{"formula": "strontium mercury antimonide (Sr₃Hg₃Sb₄)", "sg": "I4̄3d, no. 220", "case": "temperature: 300, bands: hse06, carriers: electrons, doping: 19", "xc": "strained cells' levels (r2SCAN, without spin-orbit coupling)", "electrons' deformation potential [eV]": 1.2}
{"formula": "CdCu₂SeSnTe₃", "sg": "Cm, no. 8", "xc": "r2SCAN+rVV10", "elastic constant (C46) [GPa]": -0.2}
{"formula": "gallium aluminum arsenide (Ga₃Al₄As₇)", "sg": "Imm2, no. 44", "case": "neutral As-on-Al antisite (site 1 of 2), 28-atom cell, μi = μi(pure element)", "xc": "DFT (r2SCAN)", "formation energy [eV]": 2.7}
{"formula": "Fe8Al", "sg": "I4/mmm", "xc": "DFT (r2SCAN)", "volume [Å³ per atom]": 12}
{"formula": "C₁₀H₈F₃NO", "sg": "P1̄, no. 2", "xc": "r2SCAN+rVV10", "elastic constant (C45) [GPa]": -1.8, "elastic constant (C46) [GPa]": -0.4, "elastic constant (C56) [GPa]": 0.4}
{"formula": "barium strontium calcium selenide (BaSr₂CaSe₄)", "sg": "P2/m, no. 10", "case": "absolute temperature 600 K", "xc": "r2SCAN+rVV10", "lattice thermal conductivity [W/(m K)]": 2.4, "isotopically pure lattice thermal conductivity [W/(m K)]": 2.4, "lattice thermal conductivity in 100 nm grains [W/(m K)]": 1.8, "lattice thermal diffusivity [mm²/s]": 1.8, "isochoric heat capacity [MJ/(m³ K)]": 1.34, "heat capacity weighted anharmonic linewidth percent of frequency": 3.3}
{"formula": "VCoPd₆ intermetallic", "sg": "P4/mmm, no. 123", "xc": "DFT (r2SCAN)", "plasma frequency [eV]": 3.65, "rms Fermi velocity [×10⁵ m/s]": 2.73, "resistivity times mean free path [×10⁻¹⁶ Ω m²]": 11.2, "lowest plasma frequency [eV]": 2.92, "highest plasma frequency [eV]": 3.97, "resistivity times mean free path along best axis [×10⁻¹⁶ Ω m²]": 9.69}
{"formula": "In0.6875Ga0.3125As0.0625P0.75Sb0.1875/CdS on InP(110)", "xc": "HSE06 + spin-orbit coupling", "hole barrier from the first layer into the second [eV]": 1.329, "calculated first layer's gap [eV]": 0.983, "calculated second layer's gap [eV]": 2.087}
{"formula": "cesium manganese indium fluoride (CsMnInF₆)", "sg": "Imma, no. 74", "xc": "r2SCAN+U", "hole mass (along a) [m_e]": 16}
{"formula": "C18H30N12NiO8S6", "sg": "P-1", "xc": "hybrid DFT (HSE06)", "calculated band gap [eV]": 3.5}
{"formula": "Cr3B4", "sg": "Immm", "case": "at 12 GPa", "xc": "r2SCAN-L", "density of states within about 0.2 eV of the Fermi level [states/eV per atom]": 0.618}
{"formula": "manganese iron oxide (Mn₁₃Fe₃O₃₂)", "sg": "C2/m, no. 12", "xc": "r2SCAN+U", "volume [Å³ per atom]": 11}
{"formula": "TaN(101̄1) [P6̄2m] on Cu₃TaS₄(110) [P4̄3m]", "xc": "r2SCAN+rVV10", "shortest distance across [Å]": 2.03, "interface dipole [eV]": 0.0200}
{"formula": "a-In₁₁Ge₁₇Te₄₆Se₂₆ (at.%)", "xc": "r2SCAN with HSE06's shift", "remark": "a learned potential made the glass", "refractive index at 1550 nm": 3.721}
{"formula": "Zr₅Sn₄ intermetallic", "sg": "P6₃/mcm, no. 193", "case": "Nb substituting for Zr (7-fold site), on 1 of 20 sublattice sites", "xc": "DFT (r2SCAN)", "density of states within about 0.4 eV of the Fermi level [states/eV per atom]": 0.524}
{"formula": "cesium mercury titanium sulfide (Cs₂HgTiS₄)", "sg": "Fddd, no. 70", "xc": "r2SCAN+rVV10", "hole mass (along a) [m_e]": 0.79, "hole mass (along b) [m_e]": 5.1, "hole mass (along c) [m_e]": 35}
{"formula": "titanium tin sulfide (Ti₃Sn₅S₁₂)", "sg": "Pm, no. 6", "xc": "hybrid DFT (HSE06)", "calculated least direct gap [eV]": 0.96, "calculated band gap with spin-orbit coupling [eV]": 0.93, "calculated least direct gap with spin-orbit coupling [eV]": 0.96}
{"formula": "LaCo₂Ru intermetallic", "sg": "R3m, no. 160", "xc": "DFT (r2SCAN)", "resistivity times mean free path along worst axis [×10⁻¹⁶ Ω m²]": 90.9}
{"formula": "Y6Mg23Te", "sg": "Fm-3m", "xc": "DFT (r2SCAN)", "absorption of a small sphere in water (400 to 700 nm) [μm²/μm³]": 16, "absorption of a small sphere in water (700 to 1350 nm) [μm²/μm³]": 4.2}
{"formula": "chalcopyrite zinc silicon diphosphide", "sg": "I4̄2d, no. 122", "xc": "r2SCAN + spin-orbit coupling", "undoped Seebeck coefficient (900 K) [μV/K]": -152}
{"formula": "barium lanthanum yttrium sulfide (Ba₃LaYS₆)", "sg": "R3̄c, no. 167", "xc": "r2SCAN+rVV10", "remark": "without LO-TO splitting", "highest zone-center phonon [cm⁻¹]": 314}
{"formula": "Rb₂KAg₃Bi₂ intermetallic", "sg": "R3̄m, no. 166", "xc": "r2SCAN+rVV10", "electrons per atom (filled shells, Bi 6s)": 1.8, "band centre from the valence band top (filled shells, Bi 6s) [eV]": -9.93, "electrons per atom (filled shells, Bi 6p)": 4.3, "band centre from the valence band top (filled shells, Bi 6p) [eV]": -1.04}
{"formula": "Mg4In3Bi4", "sg": "Immm", "xc": "r2SCAN+rVV10", "interband ε2 (0.5 eV)": 39, "interband ε2 (0.75 eV)": 38, "interband ε2 (1 eV)": 34, "interband ε2 (1.25 eV)": 42, "interband ε2 (1.5 eV)": 34, "interband ε2 (2 eV)": 30}
{"formula": "Mg2TaN3", "sg": "C2/m", "case": "Ta on Mg's site, site 2d at 0 0.5 0.5, in the growth that favours it most", "xc": "r2SCAN with HSE06 band edges", "remark": "further charges may be stable", "formation energy with Fermi level in mid gap [eV]": -1.86}